According to GGA-PBE, EuGaPt (#62) has a unit cell volume (12 atoms) of 253.3 Å³ and a volume per atom of 21.11 Å³.

At the r²SCAN+D3(BJ) level, orthorhombic antimony(III) sulfide shows a conventional cell volume (20 atoms) of 491.9 Å³.

At the PET-OMAD-S (machine-learned potential) level, RbAu3NI (P3m1) shows a cell volume V of 173.5 Å³ and a number of atoms in the cell of 6.

According to GGA-PBEsol, LuO3 (#63) has a unit cell volume (Z = 4) of 176.5 Å³.

According to optPBE-vdW, GeSi (#166) has a volume of the conventional unit cell (hexagonal axes) of 265.9 Å³ and a number of formula units Z of 6.

At the rMS-RPBEl level, PdSb2Ti6 (#189) shows a unit cell volume (Z = 1) of 163.1 Å³.

According to r²SCAN, Cu2S (cuprous sulfide) (#224) has a volume of the conventional unit cell of 118.4 Å³, a number of formula units Z of 2 and a volume per atom of 19.74 Å³.

At the r²SCAN+rVV10 level, Cs2BeS2 (P21/c) shows a cell volume V (20 atoms) of 640.0 Å³ and a volume per atom of 32.00 Å³.